Ag (space group Cmcm) by r2SCAN meta-GGA -> unit cell volume 839.5 Å³, number of atoms in the cell 48
Al$_5$Co$_2$Ir$_2$Ni (space group P$\bar{1}$) by r2SCAN meta-GGA -> unit cell volume 246.8 Å³, number of formula units Z 2
As$_2$CsPb$_2$Rb (space group C2/m) by DFT (PBEsol) (remark: doubtful: it relaxed to a cell whose proportions differ from the given one's by over 8%) -> unit cell volume (12 atoms) 423.8 Å³, volume per atom 35.31 Å³
trigonal Te (space group P3$_1$21) by DFT (PBE) -> unit cell volume (3 atoms) 105.0 Å³, volume per atom 35.00 Å³
Sb (space group P4/mmm) by PET-MAD-S 1.6 (machine-learned potential) -> unit cell volume 29.28 Å³, number of atoms in the cell 1
NbV$_2$W$_9$ (space group Immm) by DFT (PBEsol) -> unit cell volume 368.5 Å³, number of atoms in the cell 24
MgLu2O4 (space group Cmce) by HSE06 hybrid DFT -> unit cell volume 332.6 Å³, number of atoms in the cell 28
CuGaPd$_2$ (space group Fm$\bar{3}$m) by r2SCAN meta-GGA -> unit cell volume 219.2 Å³, number of atoms in the cell 16, volume per atom 13.70 Å³
La$_2$MgY (space group Pmmm) by MS0 -> unit cell volume (Z = 1) 131.2 Å³
CdH2F4 (space group Fddd) by DFT (PBEsol) -> unit cell volume 578.7 Å³, number of atoms in the cell 56
α-SnTe by DFT (PBEsol) -> unit cell volume (hexagonal axes, 6 atoms) 186.5 Å³
S$_4$Se$_2$Sn$_3$ (space group P$\bar{3}$m1) by r2SCAN meta-GGA -> unit cell volume 232.7 Å³, number of formula units Z 1
Al$_2$NbTa$_2$W$_3$ (space group Pm) by optPBE-vdW -> unit cell volume 132.9 Å³, number of formula units Z 1
La2BiCuS5 (space group Pnma) by r2SCAN meta-GGA -> unit cell volume 823.3 Å³, number of atoms in the cell 36
PrFeSi (space group P4/nmm) by r2SCAN meta-GGA -> unit cell volume 120.4 Å³, number of atoms in the cell 6
C30H38N4O6S2 (space group P-1) by r²SCAN+rVV10 -> unit cell volume (80 atoms) 720.0 Å³